Simulation summary

r2SCAN+U predicts that 4H-SrMnO3 has a second-order elastic constant C11 of 257 GPa, a second-order elastic constant C12 of 80.5 GPa, a second-order elastic constant C13 of 68.8 GPa, a second-order elastic constant C33 of 314 GPa and a second-order elastic constant C44 of 63.5 GPa.
DFT-r2SCAN gives Zr2NiSi (P2_1/m) a second-order elastic constant C46 of -4.5 GPa.
r2SCAN+rVV10 predicts that C8H3BrO4Zn (P2_1/c) has a second-order elastic constant C44 of 22.2 GPa, a second-order elastic constant C55 of 5.9 GPa, a second-order elastic constant C66 of 13.8 GPa, a second-order elastic constant C15 of 2.4 GPa, a second-order elastic constant C25 of -4.0 GPa and a second-order elastic constant C35 of 3.2 GPa.
DFT-r2SCAN predicts that CuZn2WO6 (P1) has a second-order elastic constant C44 of 53.6 GPa, a second-order elastic constant C55 of 71.5 GPa, a second-order elastic constant C66 of 64.5 GPa, a second-order elastic constant C14 of 8.0 GPa, a second-order elastic constant C15 of 48.0 GPa and a second-order elastic constant C16 of -6.9 GPa.
DFT-r2SCAN gives Na2ZnS2 (Ibam) a second-order elastic constant C11 of 52.4 GPa, a second-order elastic constant C12 of 34.5 GPa, a second-order elastic constant C13 of 23.4 GPa, a second-order elastic constant C22 of 62.7 GPa, a second-order elastic constant C23 of 22.8 GPa and a second-order elastic constant C33 of 49.4 GPa.
DFT-r2SCAN predicts that La2MgIr4As3 (P-4m2) has a second-order elastic constant C11 of 227 GPa, a second-order elastic constant C12 of 108 GPa, a second-order elastic constant C13 of 123 GPa, a second-order elastic constant C33 of 181 GPa, a second-order elastic constant C44 of 64.8 GPa and a second-order elastic constant C66 of 78.0 GPa.
DFT-r2SCAN gives YPd4Sn3 (Pm) a second-order elastic constant C46 of 9.5 GPa.
DFT-r2SCAN predicts that CsLiCdP2O7 (Pmc2_1) has a second-order elastic constant C44 of 18.0 GPa, a second-order elastic constant C55 of 27.6 GPa and a second-order elastic constant C66 of 30.1 GPa.